[r²SCAN] Cu3TcCl8 (space group C2, no. 5): net magnetization = 0.00 μB per atom
[r2SCAN+rVV10] SrCuSb (space group I41md, no. 109): volume-normalized absorption cross section of a small nanosphere in water (400–700 nm) = 14 μm²/μm³, volume-normalized absorption cross section of a small nanosphere in water (700–1350 nm) = 1.2 μm²/μm³
[HSE] BiAlIrO6 (space group P-31c, no. 163): theoretical minimum direct energy gap = 0.69 eV
[r²SCAN] Mg7In4 (space group C2/m, no. 12): E_form = -0.12 eV per atom
[r2SCAN with HSE06 band edges] silver tantalate (space group R-3c, no. 167), substitutional Cl impurity at the O site (Cl_O) (remark: further charges may be stable): (0/+) thermodynamic transition level above the valence band edge = 3.37 eV, (0/+) thermodynamic transition level below the conduction band edge = 0.00 eV
[r²SCAN] Ca4Ag2ZnGa (space group R-3m, no. 166): Ga-site Vzz = 0.72 ×10²¹ V/m², quadrupole asymmetry parameter for gallium = 0.00, absolute value of eQV_zz/h at the gallium nucleus = 2.99 MHz, highest nuclear quadrupole resonance frequency of gallium = 1.49 MHz
[HSE] LiZr4In (space group Cmmm, no. 65): E_form = -0.10 eV per atom
[HSE] CuAlTeS (space group Cc, no. 9), substitutional Si impurity at the Al site (Si_Al) (remark: further charges may be stable): (−/+) thermodynamic transition level above the valence band edge = 1.58 eV, (−/+) thermodynamic transition level below the conduction band edge = 0.90 eV
[mBEEF] SrPdAl3, (100) slab, thickness ~13 Å, Mg replacing the outermost Al atoms: average DOS within approximately ±0.2 eV of the Fermi level = 0.456 states/eV per atom
[r2SCAN+rVV10] Nb3SI6Br (space group P3m1): mh* (ab plane) = 4.7 m0, c-axis hole effective mass = 4.9 m0
[r2SCAN+rVV10 shifted to the HSE06 gap] ZnGe2Br6 (space group C2/c): photon energy at which the direct absorption coefficient reaches 1 μm⁻¹ = 2.97 eV, theoretical blueshift of the absorption onset from the bandgap = 0.03 eV, photon energy at which the direct absorption coefficient reaches 10 μm⁻¹ = 3.23 eV, α at 589 nm (direct transitions only) = 0.00 per μm, ideal solar conversion efficiency of a 0.5 micron thick PV cell without phonon-assisted absorption = 4.8 %
[r²SCAN] triclinic ruthenium tetraphosphide: conduction-band Fröhlich electron–phonon coupling constant = 0.163, polaron binding energy for electrons = 6.4 meV, m*_pol (electron) = 0.51 m0, average LO phonon energy = 39 meV
[HSE06 + spin-orbit coupling] InAlAs (56.25% In)/InAlP (87.5% In) heterostructure on InP(001): CBO (In0.875Al0.125P relative to In0.5625Al0.4375As) = 0.027 eV, VBO (In0.5625Al0.4375As relative to In0.875Al0.125P) = 0.253 eV, theoretical Eg(In0.5625Al0.4375As) = 1.293 eV, theoretical Eg(In0.875Al0.125P) = 1.573 eV
[r2SCAN with HSE06 band edges] rhombohedral indium oxide, substitutional Mg impurity at the In site (Mg_In), in the growth regime where the defect forms most readily (remark: further charges may be stable): defect formation energy at mid-gap = 1.63 eV
[r2SCAN+U] VWO4 (space group C2/m, no. 12): E_form = -2.28 eV per atom
[r²SCAN] Ta6CrMn5 (space group Cmmm, no. 65): theoretical energy gap = 0.00 eV
[r²SCAN] LaAgSi2 (space group Cmcm): density of states at the Fermi energy = 0.26 per eV per atom
[HSE] LuCuZn2Te4 (space group R3m, no. 160): HSE06 conduction-band complexity factor = 4.6, HSE06 electron effective mass along the lightest direction = 0.26 m0, HSE06 electron effective mass along the heaviest direction = 0.38 m0, min[E_CB2(k) − E_CB1(k)] for k near the CBM (HSE06) = 0.76 eV, assured HSE06 conduction-band complexity factor = 4.6, assured HSE06 electron DOS effective mass = 0.81 m0
[GGA-PBEsol] InSn4Sb (space group P3m1, no. 156): volume = 34.6 Å³/atom
[r²SCAN] Cu4AuIn (space group F-43m, no. 216): E_form = -0.03 eV per atom
[PET-MAD-S 1.6 (machine-learned potential)] Cd3HgSTe3 (space group P3m1, no. 156), -1% [11-20] uniaxial strain: wavenumber of the lowest-lying optical phonon at the Brillouin zone centre (negative if imaginary) = 20.17 1/cm
[HSE] β-barium hexafluorozirconate: theoretical energy gap = 8.64 eV
[r²SCAN] Sc6As2Te3Se (space group C2/m, no. 12): volume = 22.9 Å³/atom
[r²SCAN] Sr7Ca2 (space group P-62m, no. 189): density of states at the Fermi energy = 1.02 per eV per atom